Simulation summary

SrIr2As2 [I4/mmm] by r²SCAN -> average volume per atom 20 Å^3/atom
monoclinic Mg$_{2}$Pd$_{2}$Zn$_{3}$ [C2/m, monoclinic] by r²SCAN -> formation energy -0.4 eV/atom
monoclinic K$_{2}$ReCl$_{2}$F$_{4}$ [C2/m, monoclinic] by r²SCAN -> density 3.92 g/cm3, energy above the convex hull of competing phases 27 meV atom⁻¹, cohesion energy 4.05 eV/atom
tetragonal MnPt$_{5}$Si [P4/mmm, tetragonal] by r²SCAN -> average volume per atom 15 Å^3/atom
Ba2Pt4In3Sn [P-4m2] by r²SCAN -> Ba 5d contribution to N(E$_{F}$) in states per eV per Ba atom 0.47, Pt 5d contribution to N(E$_{F}$) in states per eV per Pt atom 0.27, In 5s contribution to N(E$_{F}$) in states per eV per In atom 0.10, In 5p contribution to N(E$_{F}$) in states per eV per In atom 0.48, Sn 5s contribution to N(E$_{F}$) in states per eV per Sn atom 0.037, Sn 5p contribution to N(E$_{F}$) in states per eV per Sn atom 0.67
Fe3CoGa [Cm], (112) surface by r²SCAN -> surface energy 2.1 J/m²
melt-quenched amorphous GeAsSe (atomic ratio Ge:As:Se = 5:36:59) by r2SCAN+rVV10 (remark: a learned potential made the glass) -> density 4.370 g/cm3, modulus of elasticity 15.304 GPa, mean number of nearest neighbours 2.460, mean bond length ⟨d⟩ 2.421 angstrom, ΔE$_{f}$ -0.069 eV/atom
monoclinic Cu$_{3}$PSe$_{3}$S [Cm, monoclinic] by an optimally tuned hybrid with spin-orbit coupling -> calculated band-gap energy 1.1 eV